compound  system  functional  calculated band-gap energy [eV]  measured
orthorhombic Sb2Se3  (010) biaxial strain, ε∥ = -3%, ε⊥ = 0  GW (G0W0@HSE06)  1.33  unstrained Sb2Se3 (Pnma): band gap 1.15 eV
Au  uniaxial [110] strain of +1%  HSE06  0.00  unstrained Au (Fm-3m): band gap 0 eV (a metal, no gap)